Calculated properties

Calculations on scheelite-type SrCrO₄ with r2SCAN meta-GGA yield a self-trapped electron level depth of 1.51 eV and an electron self-trapping energy of 0.63 eV.